Computed values

crystal, symmetry, system, theory, remark, electron band mass [m_e]
tetragonal Al2CaTe4, I422, -, r²SCAN+rVV10, -, 0.30
orthorhombic O4ScV, Cmcm, -, r²SCAN, -, 1.17
rhombohedral CsF6I, R-3m, -, EV93, doubtful, 3.28
trigonal HfPt2S6, P-31m, -, DFT-LDA, -, 0.92
SrAsP, Pna21, -, HSE, doubtful: two programs disagree under PBEsol, 0.79
trigonal Cl6RbTlW, P-31c, -, r²SCAN+U+rVV10, -, 5.20
monoclinic SSeZn2, Cm, +1% uniaxial strain along [100], r²SCAN, -, 0.16
BiClCu3O8Se2 francisite, -, -, r²SCAN+rVV10, -, 2.30
triclinic SSe5Te2W4, P1, -, rVV10, doubtful: it relaxed to a cell whose proportions differ from the given one's by over 8%, 0.53
monoclinic Cd3SeTe4Zn2, Cm, -, AM05, -, 0.07
hexagonal K3CmSi2O7, P63/mmc, -, r²SCAN, -, 0.57
Y4Ti3SnO14, R-3m, -, r²SCAN, -, 2.20
InTaO3, C2/m, -, r²SCAN, -, 0.67
monoclinic C12H18N6O, C2/c, -, r²SCAN+rVV10, -, 9.20
triclinic C12H14Cl4N4O2Pt, P-1, at 1.5 GPa, GLLB-SC, -, 3.27
monoclinic Cu2S2Se2SiZn, C2, -, r²SCAN, -, 0.20